Computed values

Q: What does Boltzmann equation in PET-MAD, on a structure that the potential relaxed and DFT didn't give for CuGaSnTe4 in Pc (temperature: 300)?
A: The mean phonon thermal conductivity κph at 300 K from the Peierls-Boltzmann equation with a learned interatomic potential is 3.94 W/(m K), the largest principal value of the lattice thermal conductivity tensor at 300 K (machine learning interatomic potential, phonon BTE) is 4.61 W/(m K), the lattice contribution to the thermal conductivity at 300 K, minimized over direction (Boltzmann equation, ML interatomic potential) is 3.51 W/(m K), the κph anisotropy ratio (max/min, 300 K, MLFF + BTE) is 1.31, the MLIP-BTE average κ_lat at 300 K with no isotope scattering is 4.01 W/(m K) and the mean frequency-normalised phonon linewidth at 300 K from MLIP-based Boltzmann transport is 1.65 %.

Q: What does DFT (r2SCAN) give for Ca6Ag5Al in #71?
A: The ρλ along the worst axis is 19.0 ×10⁻¹⁶ Ω m².

Q: What does DFT (r2SCAN) give for Mg4WTe3O16 in #5 (-3% biaxial strain in the (001) plane, other dimensions held)?
A: The mean in-plane stress σ∥ (positive = tensile) is -11.87 GPa.

Q: What does r2SCAN+rVV10 with HSE06 band edges give for Ca on Na's site in antifluorite Na2Se in Fm-3m?
A: The (0/+) defect level above the top of the valence band is 2.96 eV and the (0/+) defect level below the bottom of the conduction band is 0.09 eV.

Q: What does hybrid DFT (HSE06) give for Na2AgAuS2 in #187?
A: The volume is 20.9 Å³/atom.

Task: estimate the BEEF-vdW result for Hg3Zn5S7Se in #156 (remark: doubtful: it includes the strain energy of another functional's geometry).
Answer: ΔHf -0.50 eV per atom

Task: estimate the PET-OMat-S (machine-learned potential) result for Ba2Ca2Ag3AuBi4 in Cm.
Answer: ΔHf -0.62 eV per atom

Q: What does DFT (r2SCAN) give for Ca3InGa in #63?
A: The ρλ along the worst axis is 23.9 ×10⁻¹⁶ Ω m².

Q: What does r2SCAN+rVV10 give for LiF(100) [Fm-3m] on PrScO3(101) [Pnma], coincidence cell 2?
A: The interfacial work of separation is 1.08 J/m², the minimum distance across the interface d_min is 1.94 Å and the interface dipole potential is -0.168 eV.

Q: What does DFT (r2SCAN) give for NdCo9Si4 in I4/mcm (remark: 4f levels left out)?
A: The computed bandgap energy is 0.00 eV.

Q: What does DFT (r2SCAN) give for MoPt9Sn2 in #123?
A: The μ_0M_s is 0.092 T and the spin polarization of the density of states at the Fermi level is 45 %.

Q: What does SCAN+rVV10 give for CuPtNi2Al2 in #38 (+0.8% uniaxial strain along [001])?
A: The computed bandgap energy is 0.00 eV.

Q: What does r2SCAN+rVV10 give for Cu2GeTe2Se in #36?
A: The reflectance at 450 nm is 32 %, the reflectance at 550 nm is 35 %, the reflectance at 633 nm is 36 % and the reflectance at 650 nm is 37 %.

Q: What does r2SCAN+rVV10 give for C18H34N4O6 in #2?
A: The number of 2p electrons per carbon atom in filled states is 2.8, the band center ε_2p − E_VBM of occupied C states is -4.35 eV, the number of 1s electrons per hydrogen atom in filled states is 0.7, the band center ε_1s − E_VBM of occupied H states is -4.81 eV, the number of 2p electrons per oxygen atom in filled states is 4.7 and the band center ε_2p − E_VBM of occupied O states is -2.51 eV.

Q: What does r2SCAN+SOC give for HfNb4 in #12?
A: The density of states within about 0.2 eV of the Fermi energy is 1.326 states/eV per atom.

Q: What does r2SCAN+rVV10 give for Tl2ReBr2F4 in #12?
A: The effective mass of electrons at an angle of 11° to the crystallographic a axis is 4.0 m_0, the effective mass of electrons at an angle of 11° to the normal of the ab plane is 11 m_0 and the electron effective mass along b is 14 m_0.

Q: What does hybrid DFT (HSE06) give for Ca3TbTi4O12 in #6 (remark: 4f levels left out)?
A: The computed bandgap energy is 0.00 eV.

Q: What does r2SCAN+rVV10 give for Cs8I3Br5 in #166?
A: The computed bandgap energy is 4.48 eV.

Task: estimate the DFT (r2SCAN) result for SrYCu2 in #123.
Answer: interband contribution to ε2 at 0.5 eV 42, interband contribution to ε2 at 0.75 eV 42, interband contribution to ε2 at 1 eV 17, interband contribution to ε2 at 1.25 eV 10, interband contribution to ε2 at 1.5 eV 8.1 and interband contribution to ε2 at 2 eV 7.6

Task: estimate the Meep, on r2SCAN+U result for Cu3Mo2O9 in #62 (gap: own, wavelength: 193, period: 100, width: 30, height: 150).
Answer: 193 nm extinction ratio as a wire-grid polarizer 31.2 dB and optical transmission through the wire-grid polarizer (WGP) at 193 nm 31 %

Q: What does r2SCAN with HSE06 band edges give for interstitial H in AgMoO2(PO4) in P21/c (remark: further charges may be stable)?
A: The number of unpaired electrons (q = +1) is 0.00 and the number of unpaired electrons (q = 0) is 1.

When RbHSO4 (P21/c) is measured, the density is 2.89 g/cm³ (298 K).
Task: estimate the DFT (r2SCAN) result for RbHSO4 (rubidium hydrogen sulfate) in #14.
Answer: E_hull 0.0 meV/atom, cohesion energy 4.15 eV per atom and density 2.95 g/cc

Task: estimate the r2SCAN+rVV10 with HSE06 band edges result for F on the Se site in Bi2MgSe4 in #166 (site 6c at 0 0 0.3, in the growth that favours it most) (remark: further charges may be stable).
Answer: defect formation energy at the valence band maximum (q = +1) 0.97 eV, defect formation energy at the valence band maximum (q = -1) 2.73 eV, defect formation energy at the valence band maximum (q = -2) 4.38 eV and defect formation energy at the valence band maximum (q = -3) 5.28 eV

Task: estimate the DFT (r2SCAN) result for the 121Sb Mössbauer parameters of CaNi2Sb2 in #12.
Answer: Sb isomer shift δ (vs. InSb) 1.14 mm/s, nuclear quadrupole coupling constant of antimony -10.39 mm/s, EFG Vzz (Sb) 23.7 ×10²¹ V/m² and EFG asymmetry parameter η at the Sb site 0.03